First-principles data

an In0.9375Al0.0625As0.875Sb0.125/In0.3125Al0.375Ga0.3125As0.6875Sb0.3125 heterostructure, (001) orientation, at the in-plane lattice constant of GaSb was studied in HSE06 + SOC, where its VBO (In0.9375Al0.0625As0.875Sb0.125 − In0.3125Al0.375Ga0.3125As0.6875Sb0.3125) equals -0.0899 eV and its calculated E_g(In0.9375Al0.0625As0.875Sb0.125) equals 0.250 eV.

Within r2SCAN+rVV10, wurtzite HgSe [P63mc] is found to have a heat of formation of -0.23 eV/atom. In experiments on HgSe (cubic, F-43m), the formation enthalpy is -59 kJ/mol, or -0.306 eV/atom.

Within r2SCAN+rVV10, monoclinic Cd2ZnTe3 [#9] is found to have a hole effective mass m_h* at 10° from the (001) normal of 0.51 m0, a valence-band hole effective mass at an angle of 10° to a of 0.57 m0 and a b-axis hole mass m_h,b of 0.61 m0.

Hole transport in ordered Hf0.5Zr0.5O2 [#65] was studied in HSE06 + SOC, where its peak τ-scaled power factor σS²/τ at 300 K equals 5.7 ×10¹⁰ W/(m K² s), its peak τ-scaled power factor σS²/τ at 600 K equals 15 ×10¹⁰ W/(m K² s) and its peak τ-scaled power factor σS²/τ at 900 K equals 31 ×10¹⁰ W/(m K² s).